Task: estimate the PET-OMat-S (machine-learned potential) result for Sb3Te2 (space group #166) (remark: doubtful: it relaxed to a cell whose proportions differ from the given one's by over 8%).
Answer: volume of the conventional unit cell (hexagonal axes) 485.2 Å³, number of atoms in the cell 15 and volume per atom 32.35 Å³

Q: What does DFT (PBEsol) give for Ti2Co3IrIn2 (space group Pn-3m)?
A: The conventional cell volume (Z = 2) is 225.9 Å³.

Task: estimate the DFT (PBEsol) result for ZrSi2O6 (space group #5).
Answer: cell volume (18 atoms) 280.6 Å³

Task: estimate the TM result for ZrTaTi2 (space group #225).
Answer: cell volume 293.9 Å³ and number of atoms in the cell 16

Q: What does hybrid DFT (HSE06) give for K2CdSiSe4 (space group #121)?
A: The unit cell volume is 518.5 Å³ and the number of formula units Z is 2.

Task: estimate the r²SCAN+SOC result for ZrAgPdAl (space group #216).
Answer: cell volume V 275.2 Å³ and number of formula units Z 4

Q: What does r²SCAN+rVV10 give for monoclinic LiVO3?
A: The unit cell volume is 454.4 Å³ and the number of atoms in the cell is 40.

Task: estimate the DFT (PBEsol) result for ordered In0.75Al0.25Sb (space group #15).
Answer: cell volume V (32 atoms) 837.7 Å³ and volume per atom 26.18 Å³

Task: estimate the DFT (PBEsol) result for ordered Hf0.75Ti0.25N (space group #139).
Answer: volume of the unit cell (16 atoms) 175.4 Å³

Q: What does hybrid DFT (HSE06) give for Au3NbS3Se (space group #160)?
A: The cell volume V (hexagonal axes, Z = 3) is 639.5 Å³ and the volume per atom is 26.65 Å³.

Q: What does DFT (PBEsol) give for CuAuSb4 (space group #43)?
A: The cell volume V is 1157 Å³ and the number of formula units Z is 8.

Q: What does DFT (PBEsol) give for MnV3P2 (space group #107)?
A: The conventional cell volume is 147.2 Å³ and the number of atoms in the cell is 12.

Task: estimate the MACE-MPA-0 (machine-learned potential) result for SnGe2SeTe2 (space group Cm).
Answer: volume of the unit cell (Z = 2) 343.8 Å³

Task: estimate the PBEsol+D3(BJ) result for rocksalt KCl.
Answer: cell volume V (8 atoms) 227.6 Å³

Q: What does DFT (r2SCAN) give for TiVN2 (space group #123)?
A: The unit cell volume is 37.12 Å³ and the number of formula units Z is 1.

Task: estimate the r²SCAN+U result for Mn2Cr5SbO12 (space group #2).
Answer: unit-cell volume (Z = 2) 419.2 Å³

Task: estimate the HSEsol result for monoclinic CuMnO2.
Answer: unit-cell volume (Z = 2) 89.84 Å³

Task: estimate the DFT (r2SCAN) result for SrLaIn2 (space group #123).
Answer: unit cell volume (Z = 1) 128.4 Å³

Task: estimate the DFT (LDA) result for MgHg3Se3Te (space group #38).
Answer: unit-cell volume 472.0 Å³ and number of formula units Z 2

Q: What does DFT (PBE) give for wurtzite CdO (space group #186)?
A: The unit cell volume (Z = 2) is 68.39 Å³.

Task: estimate the DFT (r2SCAN) result for SrCaAu2Bi (space group #38).
Answer: unit cell volume 269.8 Å³ and number of atoms in the cell 10

Q: What does DFT (PBEsol) give for Al4N3P (space group P3m1)?
A: The unit cell volume (8 atoms) is 99.85 Å³ and the volume per atom is 12.48 Å³.

Task: estimate the PBEsol+D3(BJ) result for CaCl2 (space group R-3m).
Answer: unit cell volume (hexagonal axes) 228.5 Å³ and number of formula units Z 3

Task: estimate the DFT (r2SCAN) result for Na2PtC2 (space group #164).
Answer: conventional cell volume (5 atoms) 90.12 Å³

Q: What does revPBE give for B2 GdRh?
A: The unit cell volume (Z = 1) is 42.42 Å³.

Q: What does r²SCAN+D4 give for Bi2O2S (space group #58)?
A: The cell volume is 177.3 Å³ and the number of atoms in the cell is 10.

Task: estimate the r²SCAN+rVV10 result for MoSn2S4Se2 (space group #12).
Answer: unit-cell volume 413.2 Å³ and number of atoms in the cell 18

Q: What does DFT (LDA) give for VZrC2 (space group #123)?
A: The cell volume is 42.69 Å³ and the number of atoms in the cell is 4.

Task: estimate the DFT (r2SCAN) result for Nd4Pt3Ga16 (space group #123).
Answer: unit-cell volume 436.8 Å³, number of atoms in the cell 23 and volume per atom 18.99 Å³

Q: What does DFT (r2SCAN) give for RhCuIn2 (space group #123)?
A: The volume of the unit cell (Z = 1) is 65.96 Å³ and the volume per atom is 16.49 Å³.

Q: What does DFT (r2SCAN) give for Lu2O2(O2) (space group #12)?
A: The unit cell volume is 145.2 Å³ and the number of atoms in the cell is 12.

Q: What does SevenNet-0 (machine-learned potential) give for MgZnSSe (space group P63mc)?
A: The unit cell volume is 186.6 Å³ and the number of formula units Z is 2.